Computed values

[DFT (PBE)] hexagonal NpPdPb [P63/mmc]: magnetic moment = 4.31 μB per formula unit
[revTPSS] rhombohedral CrBr3 [R-3] (remark: it relaxed far from the starting structure): magnetic moment = 3.0 μB per formula unit
[hybrid DFT (HSE06)] trigonal CrSeTe [P3m1]: magnetic moment = 2.59 μB per formula unit
[DFT (r2SCAN)] RbPt2Se3 [R-3m]: total spin moment = 0.00 μB per formula unit
[r2SCAN+rVV10] tetragonal Li2SCl6 [P42/mnm]: magnetic moment = 0.00 μB per formula unit
[DFT (r2SCAN)] rhombohedral LiOsBi2O6 [R3] (remark: other calculations of this phase find no net moment): total magnetic moment per formula unit = 3.0 μB
[r2SCAN+U] orthorhombic Zn10Ni3O16 [Pmn21]: magnetic moment = 0.00 μB/formula unit
[r2SCAN+rVV10] tetragonal Nb3Ag2 [I4/mmm]: magnetic moment = 0.00 μB/formula unit
[r2SCAN+rVV10] triclinic MgRu3Sb3 [P1]: total magnetization = 0.00 μB per formula unit
[r2SCAN+rVV10] Na5(CN2)2 [C2/m]: magnetic moment = 0.00 μB per formula unit
[r2SCAN+U] VO2F [P3121]: net magnetic moment = 0.00 μB per formula unit
[r2SCAN+rVV10] FeIn2SiSe6 [P1]: total magnetization = 0.00 μB per formula unit